Calculated properties

PSe (No. 14) by r2SCAN and r2SCAN+rVV10 -> static dielectric constant 6.9
KAgF6 (R-3m) by r²SCAN -> static dielectric constant 5.3
CaSn2P2 (P63/mmc) by r2SCAN and r2SCAN+rVV10 (remark: has imaginary modes) -> static dielectric constant 12.8
Zr3GeO8 (No. 121), +1.5% [001]/[110] shear strain by r²SCAN -> static dielectric constant 22.9
Mg2CaSbAs (No. 156) by r2SCAN and r2SCAN+rVV10 -> static dielectric constant 14.5
ordered Na0.75Li0.25HSe (No. 1) by PBEsol -> static dielectric constant 5.3
rhombohedral cesium germanium bromide (No. 160) by r2SCAN and r2SCAN+rVV10 -> static dielectric constant 13.8
TmWO4Br (P-1) by r²SCAN -> static dielectric constant 9.3
AgIrS2 (P21/m) by r²SCAN -> static dielectric constant 11.1
orthorhombic silicon disulfide by r2SCAN and r2SCAN+rVV10 -> static dielectric constant 5.1
AgScSe2 (No. 113) by PBEsol (remark: doubtful) -> static dielectric constant 26.4
SnMgO2 (No. 107) by r²SCAN -> static dielectric constant 8.5
BaNb2O4 (Pbcm) by r²SCAN -> static dielectric constant 13.5
AgMgRbTe2 (No. 119), +1% uniaxial deformation along [001] by r²SCAN -> static dielectric constant 10.5
SnGe2O6 (No. 15) by r²SCAN -> static dielectric constant 7.9
ordered Mg0.4Cd0.6S0.8Se0.2 (No. 44), (001) in-plane biaxial strain of +0.75% by r²SCAN -> static dielectric constant 8.0